Within r²SCAN+rVV10, CuZn2GaSe4 [#82] is found to have a cell volume of 351.4 Å³ and a number of atoms in the cell of 16.
Within PBEsol, CrB-type ThPt is found to have a cell volume of 191.1 Å³ and a number of atoms in the cell of 8.
CsRbSc2S4 [#6] was studied in HSE06, where its cell volume equals 201.6 Å³ and its number of formula units Z equals 1.
A15 V3Ir was studied in BLYP, where its cell volume (Z = 2) equals 113.3 Å³ and its volume per atom equals 14.16 Å³.
Within PET-MAD-S 1.6 (machine-learned potential), ScInN2 [#166] is found to have a cell volume (hexagonal axes) of 142.9 Å³ and a number of formula units Z of 3.
Th2Co2Tl [#127] was studied in r²SCAN, where its cell volume (10 atoms) equals 209.8 Å³.
LBO (LiB3O5) [Pna21] was studied in SCAN, where its cell volume equals 317.2 Å³, its number of formula units Z equals 4 and its volume per atom equals 8.810 Å³.
Sn2TeO7 [#20] was studied in r²SCAN+rVV10, where its cell volume (40 atoms) equals 463.2 Å³ and its volume per atom equals 11.58 Å³.
Within optPBE-vdW, Ca4TeSBr2 [#10] is found to have a cell volume of 223.7 Å³ and a number of formula units Z of 1.
Within mBEEF, Rb2Li2TeSe [Imma] is found to have a cell volume (24 atoms) of 713.0 Å³ and a volume per atom of 29.71 Å³.
Within PET-MAD-S 1.6+D3(BJ) (machine-learned potential), Al2SeS [#187] is found to have a cell volume of 185.9 Å³ and a number of formula units Z of 2.
Within r²SCAN, Na2PbGe2O7 [C2/c] is found to have a cell volume of 624.0 Å³ and a number of formula units Z of 4.
Within PBE+D3(BJ), Se2S [P1] is found to have a cell volume (Z = 1) of 71.66 Å³ and a volume per atom of 23.89 Å³.
zirconium(IV) sulfide (ZrS2) [#60] was studied in PBE, where its cell volume equals 812.0 Å³ and its number of formula units Z equals 12.
Pb2ZrSnO6 [#38] was studied in MACE-MPA-0 (machine-learned potential), where its cell volume (Z = 2) equals 295.7 Å³.
BaSrSbVO6 [#6] was studied in PET-OMat-S (machine-learned potential) (remark: doubtful: it relaxed to a cell whose proportions differ from the given one's by over 8%), where its cell volume (10 atoms) equals 173.3 Å³ and its volume per atom equals 17.33 Å³.
Nb2CSTe [#156] was studied in rVV10, where its cell volume equals 91.09 Å³ and its number of formula units Z equals 1.
YGa2 [#191] was studied in PW91, where its cell volume equals 63.70 Å³ and its number of formula units Z equals 1.
LaYV2O6 [#164] was studied in PBEsol, where its cell volume (10 atoms) equals 129.6 Å³.
Within HSE03, Ru3Co [#44] is found to have a cell volume (8 atoms) of 104.2 Å³ and a volume per atom of 13.02 Å³.
inverse perovskite La3InO was studied in HSE06, where its cell volume (Z = 1) equals 130.9 Å³.
Tl2SeBr6 [#87] was studied in r²SCAN, where its cell volume equals 571.5 Å³ and its number of formula units Z equals 2.
MnPtF6 [R-3] was studied in HISS, where its cell volume (hexagonal axes) equals 343.7 Å³, its number of formula units Z equals 3 and its volume per atom equals 14.32 Å³.
Within PBEsol, Ti2V3C4 [#12] is found to have a cell volume of 180.7 Å³, a number of atoms in the cell of 18 and a volume per atom of 10.04 Å³.